According to DFT-PBE, Li2PdH2 (space group I4/mmm, no. 139) has a theoretical VBM–CBM gap of 0.00 eV.
According to LDA+SOC, AgAl6 (space group R-3, no. 148) has a theoretical VBM–CBM gap of 0.00 eV.